Computed values

| Compound | Symmetry | System | Functional | Remark | Result |
|---|---|---|---|---|---|
| ecandrewsite (ZnTiO3) | - | negative charge carriers (e⁻) | PBEsol on HSE06 bands | At their thermal speed the carriers would travel less than 0.5 nm between collisions, so transport in bands, which the calculation assumes, doesn't hold | drift mobility at 300 K (a) 4.0 cm²/(V s); drift mobility at 300 K (c) 1.6 cm²/(V s) |
| Sc8PSe3S4 | R-3m | - | r2SCAN | - | width of hyperbolic range 0.00 eV; mean interband ε2 from 800 to 2500 nm 23 |
| SrAg2GeS4 | Pmn21 | - | r²SCAN+rVV10 | - | electron density of states mass 0.23 m_e; effective density of conduction states at 300 K 2.8e+18 per cm³; distance to the next conduction band 0.82 eV; hole mass 0.92 m_e; hole density of states mass 1.2 m_e; effective density of valence states at 300 K 3.1e+19 per cm³ |
| FeGe2F6 | C2/c | - | r²SCAN+U+rVV10 | - | largest spin moment within a sphere 3.50 μB |
| alpha-SnO | P4/nmm | pair made of a N-on-O substitution and an O monovacancy | HSE06 | - | net spin moment (charge +1) 0 μB; net spin moment (charge -1) 0 μB |
| Mn-Fe-Pd-Pt compound Mn2Fe2PdPt | P2/m | - | PBEsol | not the ground state | volume 13.3 Å³/atom |
| La5AsSe4 | I4/mmm | - | r²SCAN+rVV10 | - | colour CIELAB (L*) 50; colour CIELAB (a*) -5; colour CIELAB (b*) -1; colour CIELAB (C*) 5 |
| Sr2NiO3Cl | P4/nmm | - | r²SCAN+U | - | mean Bader basin volume (Sr) 16.2 Å³; mean Bader basin volume (Ni) 8.3 Å³; mean Bader basin volume (O) 13.2 Å³; mean Bader basin volume (Cl) 27.5 Å³ |
| C14H20O2 | P-1 | - | r²SCAN+rVV10 shifted to the HSE06 gap | - | refractive index at 589 nm (at 45° from a) 1.55; refractive index at 589 nm (at 40° from b) 1.75; refractive index at 589 nm (at 39° from c) 1.85 |
| cesium bismuth neptunium sulfide Cs2Bi2NpS6 | C2/m | - | r²SCAN+rVV10 shifted to the HSE06 gap | - | calculated onset above band gap 0.26 eV; onset of direct absorption at 10 per μm 3.51 eV; direct absorption at 589 nm 0.00 per μm; efficiency of an ideal solar cell 0.5 μm thick by direct absorption 8.1 % |
| Pt2SbAs | P3m1 | - | r2SCAN | - | states at the Fermi level per eV per atom of its element (Pt 5d) 0.21; states at the Fermi level per eV per atom of its element (Sb 5s) 0.040; states at the Fermi level per eV per atom of its element (Sb 5p) 0.42; states at the Fermi level per eV per atom of its element (As 4s) 0.050; states at the Fermi level per eV per atom of its element (As 4p) 0.38 |
| lithium promethium holmium sulfide Li3PmHo2S6 | C2/m | - | r2SCAN | 4f levels left out | calculated least direct gap 2.75 eV |
| Zn2CrWO6 | P21/c | - | HSE06 | - | calculated least direct gap 1.36 eV |
| copper aluminum silicide Cu5AlSi2 | Pbam | - | r2SCAN | - | absorption of a small sphere in water (400 to 700 nm) 19 μm²/μm³; absorption of a small sphere in water (700 to 1350 nm) 2.6 μm²/μm³ |
| Ni3Sn4 (20-1) (C2/m) on a Ni3N (10-11) (P6322) substrate | - | - | r²SCAN+rVV10 | - | work of separation 3.36 J/m²; shortest distance across 2.29 Å; contact potential -0.03 eV |
| Tl2TiBr2F4 | I4/mmm | - | r2SCAN | - | electron density of states mass 15 m_e; effective density of conduction states at 300 K 1.4e+21 per cm³; distance to the next conduction band 0.00 eV; hole mass 0.73 m_e; hole density of states mass 1.9 m_e; effective density of valence states at 300 K 6.5e+19 per cm³ |
| La-Mg-Ag compound La4MgAg3 | Pmmm | - | r2SCAN | - | energy of formation -0.21 eV/atom |
| Li5PSe | P4/mmm | - | HSE06 | - | mean electron mass 0.44 m_e |
| mercury beryllium selenide HgBe4Se5 | P21 | - | r²SCAN+rVV10 | - | density 5.54 g/cm³; energy above competing phases 35 meV/atom; cohesive energy 3.75 eV/atom |
| KLa5C2Cl10 | P21/c | - | HSE06 | - | calculated least direct gap 2.85 eV; calculated band gap with spin-orbit coupling 2.84 eV |
| strontium zinc sulfide Sr2ZnS3 | Pnma | Pm-on-Sr substitution, site 4c at 0.08 0.25 0.21, in the growth that favours it most | r²SCAN with HSE06 band edges | further charges may be stable | formation energy with Fermi level in mid gap -0.42 eV |
| TaRh4Pt2 | P1 | - | r2SCAN | - | nearest neighbours (Ta–Rh) 2.66 Å; nearest neighbours (Rh–Pt) 2.67 Å; nearest neighbours (Rh–Rh) 2.67 Å |
| BaAgSb | P-6m2 | - | r²SCAN+rVV10 | - | gap slope with pressure -2.4 meV/GPa; calculated gap slope with log volume 0.11 eV; calculated least direct gap slope with log volume -2.84 eV; hydrostatic bulk modulus 44.4 GPa |
| copper beryllium tin sulfide Cu2BeSnS4 | I-42m | - | r2SCAN | - | energy above hull 26 meV/atom; cohesive energy 3.94 eV/atom; density 4.34 g/cm³; formation energy with spin-orbit coupling -0.609 eV/atom |